Simulation summary

D03 Cu3Al / r²SCAN / mass-specific heat capacity at 300 K: 0.443 J/(g K) / electronic heat capacity: 0.8 J/(mol K)
Rh2P (Fm-3m) / r²SCAN / mass-specific heat capacity at 300 K: 0.290 J/(g K) / electronic heat capacity: 0.6 J/(mol K)